Computed values

Within r²SCAN+rVV10, P63/mmc Be(0001) on I-43d Y2C3(100) is found to have an interface separation energy of 1.99 J/m^2, a smallest cross-interface atomic separation of 1.88 Å and a CPD of 2.46 eV. Within r²SCAN+rVV10, hexagonal LaGa2(0001)/Heusler Co2MnSn(111) is found to have an interface separation energy of 4.81 J/m^2, a smallest cross-interface atomic separation of 2.39 Å and a CPD of 0.27 eV. Within r²SCAN+rVV10, C15 YPt2(110)/cubic BP(110) (remark: this method failed a lab check: work of separation) is found to have an interface separation energy of 2.53 J/m^2. tetragonal Ba3SiO5(110)/hexagonal ZnO(11-20) was studied in r²SCAN+rVV10, where its interface separation energy equals 1.57 J/m^2, its smallest cross-interface atomic separation equals 1.91 Å and its dipole-induced potential shift at the interface equals -2.08 eV.